First-principles data

Compound & Symmetry & System & Theory & Mean outward relaxation of the nearest neighbours around the defect [angstrom] & Maximum change in position of a host atom [angstrom] \\
\hline
orthorhombic As2 Ga2 In3 Sb3 & Imm2 & neutral Ga monovacancy (V$_{\mathrm{Ga}}$) (site 1 of 2), 30-atom cell & DFT-r2SCAN & -0.188 & 0.385 \\
orthorhombic Cd3 Pb1 Se1 Te3 & Pmm2 & neutral Se antisite on the Te site (Se$_{\mathrm{Te}}$) (next to 3 Cd and 1 Pb), 32-atom cell & DFT-HSE06 & -0.150 & 0.221 \\
tetragonal In1 Ni5 Te1 & P4/mmm & neutral Ni antisite on the Te site (Ni$_{\mathrm{Te}}$), 28-atom cell & DFT-r2SCAN & -0.091 & 0.091 \\
GaAlNAs & Cm & neutral Al-on-Ga antisite (next to 3 N), 36-atom cell & DFT-PBEsol & -0.060 & 0.075 \\
trigonal Mg1 S3 Te3 Zn5 & P3m1 & neutral Te monovacancy (V$_{\mathrm{Te}}$) (site 2 of 3), 36-atom cell & DFT-r2SCAN & -0.373 & 0.661 \\